Q: What does r²SCAN give for BaBe2Si2O7 (Pmn21)?
A: The upper limit of the phonon spectrum is 1101 1/cm, the ωLO,max at Γ is 1097 1/cm, the ⟨ωph⟩ is 526 1/cm, the first-moment Debye temperature is 1009 K, the largest phonon band gap is 22 1/cm and the vibrational energy at 0 K is 97.8 meV/atom.

Q: What does r²SCAN give for Mg2(SO3)(SO4) (P-1)?
A: The upper limit of the phonon spectrum is 1299 1/cm, the ωLO,max at Γ is 1299 1/cm, the ⟨ωph⟩ is 481 1/cm, the first-moment Debye temperature is 924 K, the largest phonon band gap is 138 1/cm and the vibrational energy at 0 K is 89.5 meV/atom.

Q: What does r²SCAN+rVV10 give for orthorhombic BaSm₂S₄ (Pnma, orthorhombic)?
A: The upper limit of the phonon spectrum is 331 1/cm, the ωLO,max at Γ is 331 1/cm, the ⟨ωph⟩ is 169 1/cm, the first-moment Debye temperature is 324 K, the largest phonon band gap is 23 1/cm and the vibrational energy at 0 K is 31.4 meV/atom.

Task: estimate the r²SCAN result for cubic ZrRu₃C (Pm3̄m, cubic).
Answer: upper limit of the phonon spectrum 727 1/cm, ⟨ωph⟩ 260 1/cm, first-moment Debye temperature 499 K, largest phonon band gap 128 1/cm, vibrational energy at 0 K 48.4 meV/atom and specific heat at constant volume at 298 K 0.262 kJ/(kg K)

Task: estimate the r²SCAN+rVV10 result for C2H7GdO8S (P-1).
Answer: upper limit of the phonon spectrum 3605 1/cm, ωLO,max at Γ 3605 1/cm, ⟨ωph⟩ 951 1/cm, first-moment Debye temperature 1824 K, largest phonon band gap 1416 1/cm and vibrational energy at 0 K 176.8 meV/atom

Q: What does r²SCAN give for monoclinic BiCdS₂Br (C2/m, monoclinic)?
A: The upper limit of the phonon spectrum is 307 1/cm, the ωLO,max at Γ is 307 1/cm, the ⟨ωph⟩ is 141 1/cm, the first-moment Debye temperature is 270 K, the largest phonon band gap is 0 1/cm and the vibrational energy at 0 K is 26.2 meV/atom.

Q: What does r²SCAN give for HfTi2N (Cmmm)?
A: The upper limit of the phonon spectrum is 649 1/cm, the ⟨ωph⟩ is 297 1/cm, the first-moment Debye temperature is 570 K, the largest phonon band gap is 94 1/cm, the vibrational energy at 0 K is 55.3 meV/atom and the specific heat at constant volume at 298 K is 0.285 kJ/(kg K).

Q: What does r²SCAN+rVV10 give for tetragonal Ba₅OS₄ (I4, tetragonal)?
A: The upper limit of the phonon spectrum is 314 1/cm, the ωLO,max at Γ is 307 1/cm, the ⟨ωph⟩ is 138 1/cm, the first-moment Debye temperature is 264 K, the largest phonon band gap is 11 1/cm and the vibrational energy at 0 K is 25.6 meV/atom.

Q: What does r²SCAN give for orthorhombic Ca₃Fe₂N₄ (Imm2, orthorhombic)?
A: The upper limit of the phonon spectrum is 869 1/cm, the ωLO,max at Γ is 850 1/cm, the ⟨ωph⟩ is 332 1/cm, the first-moment Debye temperature is 637 K, the largest phonon band gap is 90 1/cm and the vibrational energy at 0 K is 61.7 meV/atom.

Q: What does r²SCAN give for Ba2SiO2S2 (P21/m)?
A: The upper limit of the phonon spectrum is 938 1/cm, the ωLO,max at Γ is 938 1/cm, the ⟨ωph⟩ is 279 1/cm, the first-moment Debye temperature is 536 K, the largest phonon band gap is 237 1/cm and the vibrational energy at 0 K is 51.9 meV/atom.

Q: What does r²SCAN+rVV10 give for CuAsTe3 (Cmc21) (remark: may be too low, without LO-TO splitting)?
A: The upper limit of the phonon spectrum is 190 1/cm.

Q: What does r²SCAN give for orthorhombic MgP₂ (Pna2₁, orthorhombic)?
A: The upper limit of the phonon spectrum is 471 1/cm, the ⟨ωph⟩ is 272 1/cm, the first-moment Debye temperature is 522 K, the largest phonon band gap is 40 1/cm, the vibrational energy at 0 K is 50.6 meV/atom and the specific heat at constant volume at 298 K is 0.737 kJ/(kg K).